Simulation summary

Within r²SCAN, calcium silicon nitride (Pna2₁, No. 33) is found to have a unit cell volume of 198.2 Å³, a number of formula units Z of 4 and a volume per atom of 12.39 Å³.